* Ag₈Al₃ (space group C2/m, monoclinic): r²SCAN cell volume V (Z = 2) 364.5 Å³, volume per atom 16.57 Å³
* C₂MoU (space group Pnma, orthorhombic): PET-OMat-S (machine-learned potential) cell volume V 200.0 Å³, number of atoms in the cell 16
* B₄LiN₂Sc₂V (space group R-3m, rhombohedral): r²SCAN cell volume V (hexagonal axes) 295.5 Å³, number of atoms in the cell 30
* BaMgO₆Te₂ (space group Pnma, orthorhombic): r²SCAN cell volume V 720.0 Å³, number of formula units Z 4
* Ag₄LaMg₆ (space group P-6m2, hexagonal): r²SCAN cell volume V (Z = 1) 236.7 Å³, volume per atom 21.52 Å³
* fcc Ar: r²SCAN+D3(BJ) (remark: doubtful: two programs disagree under rVV10) cell volume V (4 atoms) 148.5 Å³
* In₂S₅Sn (space group P1, triclinic): PBEsol cell volume V (8 atoms) 230.9 Å³
* LuO₃Y (space group P6₃/mmc, hexagonal): PBE cell volume V (Z = 2) 147.6 Å³
* W3Fe2Si3 (space group P63/mcm): r²SCAN cell volume V 207.2 Å³, number of formula units Z 2
* Hf₂O₈VW (space group Cmmm, orthorhombic): WC cell volume V (24 atoms) 280.7 Å³
* CoFe₂Ni₈ (space group C2/m, monoclinic): r²SCAN cell volume V 237.4 Å³, number of formula units Z 2, volume per atom 10.79 Å³
* Pt₅SiSn (space group P4/mmm, tetragonal): r²SCAN+rVV10 cell volume V 110.2 Å³, number of atoms in the cell 7
* Ag₄Nb (space group R-3m, rhombohedral): r²SCAN cell volume V (hexagonal axes) 260.8 Å³, number of atoms in the cell 15
* ZrTiSi (space group P-62m): SevenNet-l3i5 (machine-learned potential) cell volume V (Z = 3) 159.2 Å³
* CrSCl (space group P3m1): LDA cell volume V (Z = 1) 53.94 Å³
* Ti2CuHg (space group P4/mmm): PBEsol cell volume V 62.76 Å³, number of atoms in the cell 4, volume per atom 15.69 Å³
* BiCu₂K₄Sb (space group Amm2, orthorhombic): N12 cell volume V (Z = 2) 535.9 Å³
* AsAu₂RbS₄ (space group I222, orthorhombic): r²SCAN+rVV10 cell volume V (16 atoms) 419.2 Å³
* Ge₂Zn₂Zr (space group Cmcm, orthorhombic): PBEsol cell volume V 323.1 Å³, number of formula units Z 4, volume per atom 16.15 Å³
* Hg3ZnS4 (space group I-42m): HSE06 cell volume V 389.7 Å³, number of formula units Z 2
* BaO₅Sr₄ (space group I4/m, tetragonal): PBEsol cell volume V 353.5 Å³, number of formula units Z 2, volume per atom 17.68 Å³
* Ga3BAs4 (space group P-43m): PET-OMat-S (machine-learned potential) cell volume V 168.0 Å³, number of formula units Z 1, volume per atom 20.99 Å³
* Zr6In5Ga (space group Immm): r²SCAN cell volume V (24 atoms) 513.6 Å³
* Ac₆S₁₂U (space group R-3, rhombohedral): r²SCAN+rVV10 cell volume V (hexagonal axes) 1692 Å³, number of formula units Z 3